Q: What does r2SCAN shifted to the HSE06 gap give for FrNa2Cu3P2 (space group R-3m)?
A: The n(E ⊥ c) at 589 nm is 4.61 and the nc(589 nm) is 3.06.